| Crystal | Method | Remark | Result |
|---|---|---|---|
| I4/mcm Hf2Si(211) on R-3m Ba2NF(10-14) | r2SCAN+rVV10 | this method failed a lab check: work of separation | work of separation 1.88 J/m² |
| HfTe5(010) on TaAs(103) | r2SCAN+rVV10 | - | work of separation 0.42 J/m²; shortest distance across 2.75 Å; contact potential -0.46 eV |
| rhombohedral MoS2(0001) on K3P(0001) | r2SCAN+rVV10 | - | work of separation 0.54 J/m²; shortest distance across 3.19 Å; interface dipole 2.76 eV |
| Sn(100) on BaO(100) | r2SCAN+rVV10 | this method failed a lab check: work of separation | work of separation 0.63 J/m² |
| SmRh(100) on Y2Si2O7(110) | r2SCAN+rVV10 | this method failed a lab check: work of separation | work of separation 1.43 J/m² |
| Ta3B2(100) on AlInAs2(100) [zincblende (110)] | r2SCAN+rVV10 | this method failed a lab check: work of separation | work of separation 2.77 J/m² |
| ZrC(100) on Bi2Al4O9(100), coincidence cell 3 | r2SCAN+rVV10 | this method failed a lab check: work of separation | work of separation 0.249 J/m² |
| TiSi(210) on Ca4P2O(001) | r2SCAN+rVV10 | this method failed a lab check: work of separation | work of separation 1.09 J/m² |